First-principles data

When lithium hexafluorosilicate [P-31m, #162] is calculated with TM, the unit-cell volume is 79.88 Å³ and the number of formula units Z is 1.